First-principles data

| Compound | Space group | Functional | Result |
|---|---|---|---|
| Al3Y4Zn | P4/mmm | DFT-PBEsol | unit cell volume (Z = 1) 179.9 Å³; volume per atom 22.48 Å³ |
| Al2N4ScY | R-3m | DFT-PBEsol | cell volume V (hexagonal axes) 252.0 Å³; number of atoms in the cell 24 |
| In4SSe5 | C2/m | DFT-PBEsol | unit-cell volume 499.7 Å³; number of formula units Z 2 |
| GaLi2Mn2Te5 | C2 | DFT (r2SCAN) | conventional cell volume (20 atoms) 611.4 Å³ |
| CaSnZn | F-43m | DFT-PBEsol | volume of the conventional unit cell 287.2 Å³; number of formula units Z 4; volume per atom 23.94 Å³ |
| In2Lu6Pd | P-62m | PET-OMat-S (machine-learned potential) | unit cell volume (9 atoms) 235.4 Å³ |
| Hf3Mg3NiPd5 | Cmm2 | SOGGA | cell volume V (24 atoms) 399.0 Å³ |
| ZnCl2 | P42/nmc | DFT (LDA) | unit-cell volume (Z = 2) 124.8 Å³; volume per atom 20.80 Å³ |
| Mg2O4V | C2/m | hybrid DFT (HSE06) | unit-cell volume 158.0 Å³; number of atoms in the cell 14 |
| YAg2Si2 | I4/mmm | DFT (r2SCAN) | cell volume 183.6 Å³; number of atoms in the cell 10 |
| CaBiO2I | I4mm | DFT (r2SCAN) | unit cell volume (10 atoms) 215.4 Å³; volume per atom 21.54 Å³ |
| Ga5InSb6 | P3m1 | DFT-PBEsol | unit cell volume 354.4 Å³; number of formula units Z 1 |